DFT-r2SCAN predicts that Ga2 Ta1 Zn1 (No. 119) has a reflectance trough wavelength of 540 nm and a reflectance at the dip of 42 %.
DFT-r2SCAN gives In1 O1 Sc1 (No. 166) a reflectance trough wavelength of 540 nm and a reflectance at the dip of 55 %.